DFT results

Cs1 Ge1 I6 Sb1 (space group P312), at 1 GPa | HSE06 | calculated smallest direct gap: 3.005 eV
Cd1 Hg2 Te5 Zn2 (space group R3m) | HSE06 | calculated smallest direct gap: 0.872 eV
Ba2 K1 O1 P1 (space group P4/mmm) | PBEsol0 | calculated smallest direct gap: 1.744 eV
Cu3 S3 Se1 Ta1 (space group R3m) | HSE06 | calculated smallest direct gap: 3.343 eV
Mo1 O6 W1 (space group R3m), ε_[0001] = +2%, uniaxial | HSE06 | calculated smallest direct gap: 3.552 eV | energy relative to the unstrained cell: 2.596 meV/atom | uniaxial stress, positive in tension: 2.989 GPa
AlBNP (space group C2/m), at 5 GPa | rev-vdW-DF2 | calculated smallest direct gap: 1.572 eV
Br1 Cl2 Nb1 O1 (space group C2/m) | GW (G₀W₀@r²SCAN) | calculated smallest direct gap: 4.088 eV
Al1 As2 In2 P1 (space group Pm), keeping the In2GaPAs2 lattice | HSE06 | calculated smallest direct gap: 1.231 eV | median energy of the optical transitions: 4.694 eV
Ge1 Si3 (space group P3m1), (0001) in-plane biaxial strain of +2.4%, no out-of-plane cell relaxation | HSE06 | calculated smallest direct gap: 0.999 eV
S7 Se1 Sn4 (space group R3m), at 3 GPa | r2SCAN | calculated smallest direct gap: 1.206 eV
TiSiC2 (space group R3m), at 3 GPa | HSE06 | calculated smallest direct gap: 2.220 eV
Al1 Bi1 Ga1 P1 (space group Cc) | LC-ωPBE | calculated smallest direct gap: 5.419 eV